Simulation summary

| formula | space group | theory | result |
|---|---|---|---|
| InGa3Al2As6 | P3m1 | PBEsol | unit cell volume 283.6 Å³; number of atoms in the cell 12 |
| HfTaO<sub>4</sub> | P2/m, no. 10 | r²SCAN+D3(BJ) | unit-cell volume 76.11 Å³; number of atoms in the cell 6 |
| BaZnGeSi<sub>2</sub> | I-4m2, no. 119 | PBEsol | cell volume 206.1 Å³; number of formula units Z 2; volume per atom 20.61 Å³ |
| CsCuBr<sub>3</sub> (cesium copper tribromide) | P6<sub>3</sub>/mmc, no. 194 | PET-OMat-S (machine-learned potential) | unit cell volume 319.8 Å³; number of formula units Z 2 |
| Ti<sub>4</sub>CN<sub>3</sub> | Pm-3m, no. 221 | LDA | unit cell volume (Z = 1) 73.61 Å³ |
| K<sub>2</sub>MnS<sub>2</sub> | Ibam, no. 72 | MACE-MPA-0+D3(BJ) (machine-learned potential) | unit-cell volume (Z = 4) 535.3 Å³; volume per atom 26.77 Å³ |
| MoP (molybdenum phosphide) | P-6m2, no. 187 | r2SCAN | conventional cell volume (Z = 1) 28.85 Å³ |
| Eu<sub>2</sub>AlF<sub>7</sub> | C2/m, no. 12 | PBE | unit cell volume (20 atoms) 325.6 Å³; volume per atom 16.28 Å³ |
| Hg4SnS4Te | R3m | PBEsol | cell volume (hexagonal axes) 664.3 Å³; number of atoms in the cell 30 |
| CeIr<sub>2</sub>B | P6<sub>2</sub>22, no. 180 | PBE | volume of the conventional unit cell (Z = 3) 195.8 Å³ |
| CaPdRhGe<sub>2</sub> | I-4m2, no. 119 | LDA | volume of the unit cell 172.8 Å³; number of atoms in the cell 10; volume per atom 17.28 Å³ |
| KBr<sub>3</sub> (potassium tribromide) | P-1, no. 2 | PET-OMAD-S (machine-learned potential) | cell volume (Z = 2) 294.7 Å³ |
| V<sub>5</sub>W<sub>3</sub>Pd<sub>4</sub> | I4mm, no. 107 | PBEsol | volume of the conventional unit cell (24 atoms) 341.6 Å³; volume per atom 14.23 Å³ |
| body-centered cubic lanthanum | - | r²SCAN+rVV10 | cell volume (2 atoms) 75.31 Å³ |
| KTaO<sub>3</sub> (potassium tantalate) | Cmcm, no. 63 | PBE | unit cell volume (Z = 4) 410.2 Å³ |
| RbPbIBr<sub>2</sub> | Cmc2<sub>1</sub>, no. 36 | r2SCAN | cell volume V 786.9 Å³; number of atoms in the cell 20 |
| Pb<sub>2</sub>SeTe | P4/mmm, no. 123 | r2SCAN | volume of the unit cell 129.3 Å³; number of formula units Z 1; volume per atom 32.33 Å³ |
| Li5Nd3C2 | P4/mmm | r²SCAN+rVV10 | cell volume V (Z = 1) 233.9 Å³ |
| MgZnSeTe | R3m | PBEsol0 | unit-cell volume (hexagonal axes) 323.7 Å³; number of formula units Z 3 |
| Li2O2 | P-62m | r2SCAN | unit cell volume (12 atoms) 96.72 Å³; volume per atom 8.060 Å³ |
| AgTl<sub>2</sub>TaO<sub>4</sub> | Cm, no. 8 | HSE06 | volume of the conventional unit cell 316.3 Å³; number of formula units Z 2 |
| PdTe<sub>2</sub> (palladium ditelluride) | P-3m1, no. 164 | r2SCAN | volume of the unit cell (3 atoms) 75.15 Å³ |
| La<sub>2</sub>PdIrIn<sub>4</sub> | Amm2, no. 38 | optB88-vdW | unit cell volume (16 atoms) 383.9 Å³ |
| SnSe<sub>2</sub> (tin diselenide) | Fd-3m, no. 227 | PBE | conventional cell volume 1346 Å³; number of formula units Z 16; volume per atom 28.04 Å³ |
| TbZrSb | I4/mmm, no. 139 | r²SCAN+rVV10 | unit cell volume (Z = 4) 302.0 Å³; volume per atom 25.17 Å³ |
| BaPdO3 | P63/mmc | HSE06 | volume of the conventional unit cell (Z = 2) 147.8 Å³ |
| BaB2SnO6 | R-3 | PBEsol | unit cell volume (hexagonal axes, 30 atoms) 385.2 Å³ |
| CrPd<sub>3</sub> | I4/mmm, no. 139 | SevenNet-l3i5 (machine-learned potential) | cell volume V (16 atoms) 240.4 Å³ |
| TlAgO<sub>2</sub>F<sub>2</sub> | P-1, no. 2 | r2SCAN | unit cell volume 84.60 Å³; number of atoms in the cell 6 |
| CdGeN<sub>2</sub> (cadmium germanium nitride) | R3m, no. 160 | SevenNet-l3i5 (machine-learned potential) | cell volume (hexagonal axes) 167.8 Å³; number of atoms in the cell 12; volume per atom 13.98 Å³ |
| Sc4SbTe4 | I4/m | r²SCAN+rVV10 | unit cell volume (18 atoms) 496.6 Å³ |
| K3UF7 | #88 | r²SCAN+U | cell volume V 1536 Å³; number of atoms in the cell 88; volume per atom 17.46 Å³ |